DFT results

1. Ir4 Sn4 Sr3 [I-43m, cubic]: r2SCAN meta-GGA average volume of strontium atoms by Bader partitioning 20.2 Å^3, average volume of iridium atoms by Bader partitioning 25.5 Å^3, average volume of tin atoms by Bader partitioning 26.1 Å^3
2. Fe1 In1 O5 Sr2 [Cmc2_1, orthorhombic]: r2SCAN meta-GGA mean-field ordering temperature 502 K, θ_CW -502 K, magnon band width 55 meV, speed of the fastest magnons 28 km/s